| Crystal | Symmetry | Method | Result |
|---|---|---|---|
| InAl2NP2 | Cm | GGA-PBEsol | cell volume 214.5 Å³; number of atoms in the cell 12; volume per atom 17.87 Å³ |
| La2Bi4O9 | C2 | MACE-MPA-0 (machine-learned potential) | unit-cell volume 522.4 Å³; number of atoms in the cell 30; volume per atom 17.41 Å³ |